DFT results

1. Si2TaV2 (space group P4/mbm, No. 127): PBEsol+DMFT electronic heat capacity coefficient γ 13.005 mJ/(mol K²)
2. CaGa2Ni (space group Cmcm, No. 63): DFT-r2SCAN vibrational entropy (50 K) 12.4 J/(mol K), vibrational entropy (100 K) 45.6 J/(mol K), vibrational entropy (200 K) 100.4 J/(mol K), vibrational entropy (298 K) 137.2 J/(mol K), vibrational entropy (600 K) 205.2 J/(mol K), vibrational entropy (1000 K) 255.6 J/(mol K)
3. ISe4V (space group C2/c, No. 15): r²SCAN+rVV10 energy above hull 22 meV/atom, cohesive energy 3.29 eV/atom, states at Fermi level 0.20 per eV per atom, unenhanced Sommerfeld coefficient 2.82 mJ/(mol K²), density 4.96 g/cm³, formation energy with spin-orbit coupling -0.426 eV/atom
4. half-Heusler BiLaPt: PET-OMAD-S (machine-learned potential) lowest optical phonon at the zone centre (negative if imaginary) 82.59 cm⁻¹, mean linear thermal expansion coefficient at 300 K 13.44 10⁻⁶/K, mean Grüneisen parameter at 300 K 2.145, heat capacity at constant pressure at 300 K 75.51 J/(mol K), entropy at 298.15 K 146.13 J/(mol K)
5. ZnBe2S3 (space group Imm2): first-order quasi-harmonic phonons in HSE06 (with r²SCAN's k-mesh correction) mean linear thermal expansion at 300 K by HSE06 6.8 10⁻⁶/K, mean linear thermal expansion from 300 to 1000 K by HSE06 8.6 10⁻⁶/K, mean Grüneisen parameter at 300 K by HSE06 0.88, thermal pressure coefficient at 300 K by HSE06 1.78 MPa/K, Reuss bulk modulus at 300 K by HSE06 86.5 GPa, heat capacity at constant pressure at 300 K by HSE06 118.8 J/(mol K)
6. Pt2PdCo3 (space group P3m1): PBEsol+DMFT electronic heat capacity coefficient γ 123.48 mJ/(mol K²)
7. rock-salt CTi (space group Fm-3m, No. 225): DFT-r2SCAN mean linear thermal expansion coefficient at 300 K 5.633 10⁻⁶/K, mean Grüneisen parameter at 300 K 1.590, heat capacity at constant pressure at 300 K 34.42 J/(mol K), entropy at 298.15 K 24.56 J/(mol K); vs expt.: linear thermal expansion coefficient 7.4 10⁻⁶/K (B1 (NaCl), MC_x), heat capacity 8.08 cal/(mol K) (298.15 K, low-temperature calorimetry), standard entropy 24.7 J/(mol K) (cubic, 298 K)
8. PdTaTe2 (space group P2_1/c, No. 14): r²SCAN+rVV10 energy above hull 51 meV/atom, cohesive energy 4.84 eV/atom, states at Fermi level 0.33 per eV per atom, unenhanced Sommerfeld coefficient 3.12 mJ/(mol K²), density 9.22 g/cm³, formation energy with spin-orbit coupling -0.392 eV/atom
9. NbFe4Al (space group F-43m): DFT-r2SCAN energy above hull 35 meV/atom, cohesive energy 4.92 eV/atom, states at Fermi level 0.49 per eV per atom, unenhanced Sommerfeld coefficient 6.90 mJ/(mol K²), density 7.28 g/cm³
10. LiRuO3 (space group R3c): PBEsol+DMFT electronic heat capacity coefficient γ 13.225 mJ/(mol K²)
11. InGa2Te4 (space group P-42m): r²SCAN+rVV10 energy above hull 104 meV/atom, cohesive energy 2.98 eV/atom, states at Fermi level 0.37 per eV per atom, unenhanced Sommerfeld coefficient 6.16 mJ/(mol K²), density 5.52 g/cm³, formation energy with spin-orbit coupling -0.298 eV/atom
12. perovskite CrDyO3: r²SCAN+U vibrational entropy (50 K) 5.5 J/(mol K), vibrational entropy (100 K) 21.0 J/(mol K), vibrational entropy (200 K) 58.0 J/(mol K), vibrational entropy (298 K) 91.5 J/(mol K), vibrational entropy (600 K) 166.0 J/(mol K), vibrational entropy (1000 K) 227.0 J/(mol K)
13. CFeGaLa2 (space group P4/mmm, No. 123): PBEsol+DMFT electronic heat capacity coefficient γ 17.170 mJ/(mol K²)
14. Ir4MnTa3 (space group Cmmm, No. 65): PBEsol+DMFT electronic heat capacity coefficient γ 31.936 mJ/(mol K²)
15. HfIr4ScSi2 (space group Amm2, No. 38): DFT-r2SCAN energy above hull 85 meV/atom, cohesive energy 6.99 eV/atom, states at Fermi level 0.54 per eV per atom, unenhanced Sommerfeld coefficient 10.24 mJ/(mol K²), density 14.24 g/cm³, formation energy with spin-orbit coupling -0.958 eV/atom
16. Cu3GeO4 (space group Pmn21): r²SCAN+U energy above hull 91 meV/atom, states at Fermi level 0.08 per eV per atom, unenhanced Sommerfeld coefficient 1.60 mJ/(mol K²), density 5.88 g/cm³
17. Fe3GaZn2 (space group P4/mmm, No. 123): PBEsol+DMFT electronic heat capacity coefficient γ 112.20 mJ/(mol K²)
18. Ga3InLa4 (space group R-3m, No. 166): DFT-r2SCAN energy above hull 64 meV/atom, cohesive energy 3.95 eV/atom, states at Fermi level 0.47 per eV per atom, unenhanced Sommerfeld coefficient 8.88 mJ/(mol K²), density 6.56 g/cm³
19. C3NTi4V4 (space group I4mm, No. 107): PBEsol+DMFT electronic heat capacity coefficient γ 24.34 mJ/(mol K²)
20. AlNTi3 (space group C2/m, No. 12): DFT-r2SCAN energy above hull 71 meV/atom, cohesive energy 5.50 eV/atom, states at Fermi level 0.43 per eV per atom, unenhanced Sommerfeld coefficient 5.05 mJ/(mol K²), density 4.40 g/cm³
21. FeIr3V2 (space group Cmmm, No. 65): PBEsol+DMFT electronic heat capacity coefficient γ 18.858 mJ/(mol K²)
22. S2Sc3 (space group R-3m, No. 166): DFT-r2SCAN vibrational entropy (50 K) 6.5 J/(mol K), vibrational entropy (100 K) 33.5 J/(mol K), vibrational entropy (200 K) 89.5 J/(mol K), vibrational entropy (298 K) 132.5 J/(mol K), vibrational entropy (600 K) 214.5 J/(mol K), vibrational entropy (1000 K) 277.5 J/(mol K)
23. Co3NiRh (space group Imm2, No. 44): PBEsol+DMFT electronic heat capacity coefficient γ 64.50 mJ/(mol K²)
24. Mn2RuTa3 (space group P4/mmm, No. 123): DFT-r2SCAN energy above hull 10 meV/atom, cohesive energy 6.33 eV/atom, states at Fermi level 0.35 per eV per atom, unenhanced Sommerfeld coefficient 4.92 mJ/(mol K²), density 14.25 g/cm³, formation energy with spin-orbit coupling -0.239 eV/atom
25. AgV4Te8 (space group F-43m): r²SCAN+rVV10 energy above hull 71 meV/atom, cohesive energy 3.74 eV/atom, states at Fermi level 0.24 per eV per atom, unenhanced Sommerfeld coefficient 7.4 mJ/(mol K²), density 6.53 g/cm³, formation energy with spin-orbit coupling -0.431 eV/atom
26. Fe2Ge2U (space group I4/mmm, No. 139): DFT-r2SCAN isochoric heat capacity (50 K) 42.0 J/(mol K), isochoric heat capacity (100 K) 81.0 J/(mol K), isochoric heat capacity (200 K) 110.0 J/(mol K), isochoric heat capacity (298 K) 117.5 J/(mol K), isochoric heat capacity (600 K) 123.0 J/(mol K), isochoric heat capacity (1000 K) 124.0 J/(mol K)
27. HORb (space group Cmc2_1, No. 36): DFT-r2SCAN vibrational entropy (50 K) 12.9 J/(mol K), vibrational entropy (100 K) 33.6 J/(mol K), vibrational entropy (200 K) 63.3 J/(mol K), vibrational entropy (298 K) 83.4 J/(mol K), vibrational entropy (600 K) 123.6 J/(mol K), vibrational entropy (1000 K) 156.3 J/(mol K)
28. WIr5 (space group Cmmm): DFT-r2SCAN energy above hull 10 meV/atom, cohesive energy 7.50 eV/atom, states at Fermi level 0.60 per eV per atom, unenhanced Sommerfeld coefficient 8.52 mJ/(mol K²), density 21.96 g/cm³, formation energy with spin-orbit coupling -0.231 eV/atom
29. Co4Sc3Si4 (space group Immm, No. 71): DFT-r2SCAN energy above hull 62 meV/atom, cohesive energy 5.21 eV/atom, states at Fermi level 0.46 per eV per atom, unenhanced Sommerfeld coefficient 12.0 mJ/(mol K²), density 5.14 g/cm³
30. Ag4GeMg5 (space group P4/mmm, No. 123): DFT-r2SCAN energy above hull 63 meV/atom, cohesive energy 2.57 eV/atom, states at Fermi level 0.28 per eV per atom, unenhanced Sommerfeld coefficient 6.5 mJ/(mol K²), density 5.71 g/cm³
31. NaPu2Te3 (space group Immm, No. 71): r²SCAN+rVV10 energy above hull 0.0 meV/atom, cohesive energy 4.08 eV/atom, states at Fermi level 0.95 per eV per atom, unenhanced Sommerfeld coefficient 13.50 mJ/(mol K²), density 7.62 g/cm³, formation energy with spin-orbit coupling -1.345 eV/atom
32. RbTl2Cu2Br7 (space group R32): r²SCAN+rVV10 energy above hull 131 meV/atom, cohesive energy 2.75 eV/atom, states at Fermi level 0.46 per eV per atom, unenhanced Sommerfeld coefficient 13.0 mJ/(mol K²), density 4.73 g/cm³, formation energy with spin-orbit coupling -0.711 eV/atom